DFT results

| Crystal | Space group | Case | Functional | Remark | Calculated energy gap [eV] |
|---|---|---|---|---|---|
| Au$_2$Ag$_8$Zn | - | (001) film, about 12 Å thick, orientation given in the ordered crystal's axes, with copper in place of the outermost silver | r2SCAN | - | 0.00 |
| triclinic Ga$_2$AlV$_3$O$_{12}$ | P$\bar{1}$ | - | HSE06 | - | 3.39 |
| monoclinic SnP$_2$O$_7$ | P2$_1$/c | - | G0W0 with spin-orbit coupling | - | 7.88 |
| monoclinic Ba$_3$SiSe$_3$SO | Cm | - | r2SCAN+D3(BJ)-ATM | - | 3.04 |
| orthorhombic PrIrGe | Pnma | - | HSE06 | - | 0.00 |
| monoclinic LaAsO$_3$ | P2$_1$/m | - | r2SCAN | - | 3.18 |
| trigonal Ni$_5$AgIn$_9$ | P31m | +2% equibiaxial strain in (0001) | HSE06 | - | 0.00 |
| rhombohedral FrRhF$_6$ | R$\bar{3}$ | - | HSE06 | - | 2.06 |
| orthorhombic Ti$_2$N$_2$S | Cmc2$_1$ | +2% [001] uniaxial strain, lateral dimensions fixed | HISS | - | 2.45 |
| triclinic V$_2$MoTe$_6$ | P$\bar{1}$ | - | HSE06 | doubtful | 0.00 |
| monoclinic K$_5$AuI$_4$ | C2/m | - | GW (G0W0@HSE06) | - | 5.74 |
| monoclinic Ni(IO$_3$)$_2$ | P2$_1$ | - | r2SCAN | - | 2.74 |
| rhombohedral Sr$_4$RuO$_6$ | R$\bar{3}$c | - | HSE06 | - | 1.94 |
| MoSb4O12 | I4/mmm | - | HSE06 | - | 2.53 |
| FeOF | Pmmn | - | HSE06 | - | 3.46 |
| hexagonal ScPdSn | P$\bar{6}$2m | +1% axial strain in the [0001] direction | PBEsol | - | 0.00 |